DFT results

- GaTeS (S content 63.6%) (P63/mmc), random solid solution: DFT-HSE06 theoretical band gap with spin-orbit coupling 1.96 eV, theoretical least direct gap 2.04 eV, theoretical gap bowing -0.84 eV
- wurtzite InN (P63mc), In on N's site, in equilibrium with the phases into which the crystal would decompose: r2SCAN with HSE06 band edges (remark: further charges may be stable) formation energy with Fermi level at valence band top (charge +1) 2.33 eV, formation energy with Fermi level at valence band top (charge 0) 3.00 eV